Simulation summary

[DFT-r2SCAN] orthorhombic LaGaOTe2 [No. 29]: unit-cell volume = 511.8 Å³, number of atoms in the cell = 20
[DFT-r2SCAN] triclinic HfNbO4 (hafnium niobium oxide) [No. 2]: unit cell volume (Z = 4) = 270.5 Å³, volume per atom = 11.27 Å³
[DFT (LDA)] trigonal SiGe [No. 164]: unit cell volume = 83.08 Å³, number of formula units Z = 2, volume per atom = 20.77 Å³
[r²SCAN+U] monoclinic Sr2Co(OH)6 [No. 14]: unit cell volume = 285.9 Å³, number of formula units Z = 2
[DFT-r2SCAN] tetragonal Pb4MgSeS4 [No. 87]: unit cell volume (20 atoms) = 512.3 Å³, volume per atom = 25.61 Å³
[DFT-PBEsol] WNbVMoO10 [Pmm2]: cell volume V (Z = 1) = 188.9 Å³
[optB88-vdW] hexagonal Lu [No. 194]: unit cell volume = 55.96 Å³, number of atoms in the cell = 2
[DFT-r2SCAN] tetragonal TiRu2NiAlSi [No. 107]: unit-cell volume (Z = 4) = 309.5 Å³
[PBEsol0+SOC] tetragonal K2TiWN4 (potassium titanium tungsten nitride) [No. 82]: unit cell volume = 270.6 Å³, number of formula units Z = 2
[DFT-PBE] tetragonal RbAg2VS4 (rubidium silver vanadium sulfide) [No. 121]: conventional cell volume (Z = 2) = 397.6 Å³
[DFT-r2SCAN] tetragonal intermetallic Sc12Mg3Zr [No. 123]: unit cell volume = 391.4 Å³, number of atoms in the cell = 16
[DFT-r2SCAN] tetragonal intermetallic Ta2Nb3 [No. 139]: unit cell volume (10 atoms) = 180.2 Å³
[rSCAN] hexagonal intermetallic PbBi [No. 187]: volume of the unit cell (Z = 1) = 62.79 Å³
[r²SCAN+rVV10] monoclinic C7H2NBr3 [No. 11]: cell volume V = 417.0 Å³, number of formula units Z = 2
[r²SCAN+rVV10] orthorhombic intermetallic Ca6Hg5Tl [No. 71]: conventional cell volume (24 atoms) = 631.0 Å³
[DFT-PBEsol] tetragonal intermetallic Al3In [No. 139]: volume of the conventional unit cell = 149.0 Å³, number of atoms in the cell = 8
[BLYP] rhombohedral AgTaO3 (silver tantalum oxide) [No. 167]: unit cell volume (hexagonal axes, 30 atoms) = 386.8 Å³
[DFT-r2SCAN] SrAl2Sn2 [P-3m1]: unit cell volume = 140.4 Å³, number of formula units Z = 1
[DFT-r2SCAN] tetragonal NbCo3Si5 (niobium cobalt silicide) [No. 119]: volume of the unit cell = 241.1 Å³, number of formula units Z = 2
[DFT-PBE] hexagonal Ho5Fe6Co15C4 (holmium iron cobalt carbide) [No. 191]: unit cell volume = 375.0 Å³, number of formula units Z = 1
[DFT-PBEsol] rhombohedral Ga3BP4 [No. 160]: cell volume V (hexagonal axes, 24 atoms) = 430.0 Å³
[DFT-PBE] orthorhombic K2IrAs2 (potassium iridium arsenide) [No. 38]: cell volume V = 561.2 Å³, number of atoms in the cell = 20, volume per atom = 28.06 Å³
[r²SCAN+D4] C8H4As2 [P21/c]: volume of the conventional unit cell (28 atoms) = 411.3 Å³
[r²SCAN+rVV10] monoclinic Ag2HgSnTe2Se2 [No. 5]: unit cell volume = 486.4 Å³, number of formula units Z = 2, volume per atom = 30.40 Å³
[PET-OMat-S (machine-learned potential)] trigonal Y2NAs [No. 156]: conventional cell volume = 99.34 Å³, number of formula units Z = 1
[DFT-PBEsol] tetragonal RbNaZnO2 (rubidium sodium zinc oxide) [No. 107]: unit-cell volume (10 atoms) = 194.6 Å³
[DFT-PBE] CaCo4As3 [P4/mmm]: unit cell volume = 122.1 Å³, number of formula units Z = 1
[DFT-r2SCAN] Y5Ru2 [C2/c]: volume of the unit cell (Z = 4) = 730.2 Å³
[r²SCAN+rVV10] La4As2TeSe [P2/m]: unit-cell volume (8 atoms) = 241.4 Å³
[DFT-PBEsol] orthorhombic intermetallic CuIn2 [No. 38]: unit-cell volume (Z = 4) = 257.5 Å³
[DFT-PBE] HfV2 [P6/mmm]: cell volume V (Z = 1) = 50.58 Å³
[r²SCAN+SOC] NbZrW [Imma]: volume of the unit cell = 231.5 Å³, number of atoms in the cell = 12